DFT results

Q: What does DFT-LDA give for rutile HfO2?
A: The unit-cell volume is 72.57 Å³ and the number of formula units Z is 2.

Q: What does r²SCAN+U+rVV10 give for K2MnI6 (potassium manganese iodide) (space group P21/c, #14)?
A: The unit cell volume is 675.0 Å³, the number of formula units Z is 2 and the volume per atom is 37.50 Å³.

Q: What does MACE-MPA-0 (machine-learned potential) give for TiRh5Ga4 intermetallic (space group P4/mmm, #123) (remark: doubtful: it relaxed to a cell whose proportions differ from the given one's by over 8%)?
A: The unit cell volume (10 atoms) is 141.4 Å³.

Task: estimate the r²SCAN+rVV10 result for K2LiP (potassium lithium phosphide) (space group P63/mmc, #194).
Answer: unit cell volume (Z = 2) 214.3 Å³

Task: estimate the r²SCAN+rVV10 result for Pb2Se11 (lead selenide) (space group P21212, #18).
Answer: unit cell volume (Z = 2) 729.8 Å³ and volume per atom 28.07 Å³

Task: estimate the DFT-LDA result for LaYO3 (lanthanum yttrium oxide) (space group P3m1, #156).
Answer: cell volume (Z = 1) 71.75 Å³

Task: estimate the DFT (PBEsol) result for VFe2Ga intermetallic (space group Fm-3m, #225).
Answer: cell volume 179.8 Å³ and number of atoms in the cell 16

Task: estimate the r2SCAN meta-GGA result for CaAgWReO8 (space group P2/c).
Answer: unit cell volume (Z = 2) 321.1 Å³

Task: estimate the PET-OMAD-S (machine-learned potential) result for Ga5Al3P8 (space group R3m).
Answer: conventional cell volume (hexagonal axes) 971.6 Å³ and number of formula units Z 3

Q: What does HSE06 hybrid DFT give for LuZn3N3 (lutetium zinc nitride) (space group P63/mmc, #194)?
A: The unit cell volume (14 atoms) is 169.1 Å³ and the volume per atom is 12.08 Å³.

Q: What does PBE+D3(BJ) give for VS2 (vanadium sulfide) (space group P-3m1, #164)?
A: The conventional cell volume is 47.89 Å³ and the number of atoms in the cell is 3.

Task: estimate the MACE-MPA-0 (machine-learned potential) result for TiSiO4 (space group P21/c, #14).
Answer: cell volume V (Z = 2) 111.0 Å³

Q: What does r²SCAN+rVV10 give for Na4Sn3GeP4 (space group P3m1, #156)?
A: The volume of the unit cell (12 atoms) is 292.2 Å³.

Q: What does PET-MAD-S 1.6 (machine-learned potential) give for ScLiS2 (scandium lithium sulfide) (space group P3m1, #156)?
A: The cell volume V (4 atoms) is 78.43 Å³.

Task: estimate the vdW-DF3-opt2 result for A15 V3Ir (space group Pm-3n, #223).
Answer: unit cell volume (8 atoms) 107.2 Å³ and volume per atom 13.40 Å³

Q: What does DFT (PBEsol) give for MoRe2Si (molybdenum rhenium silicide) (space group Fm-3m, #225)?
A: The cell volume V is 224.6 Å³ and the number of atoms in the cell is 16.